{"compound": "scandium carbodiimide (Sc2(CN2)3)", "space_group": "#167", "method": "DFT-r2SCAN", "ion-clamped dielectric constant": 4.33, "ε_ionic": 6.90, "n": 2.08, "optical birefringence": 0.713, "below-gap reflectance": 0.123, "electronic polarizability α_e [Å³ per formula unit]": 18.6}
{"compound": "LaScMoO6", "space_group": "#149", "method": "DFT-r2SCAN", "ion-clamped dielectric constant": 4.76, "ε_ionic": 39.1, "n": 2.18, "optical birefringence": 0.150, "below-gap reflectance": 0.138, "electronic polarizability α_e [Å³ per formula unit]": 16.5}